Computed values

Fe3NiN in Pm-3m was studied in PBEsol+DMFT, where its calculated band gap equals 0.00 eV.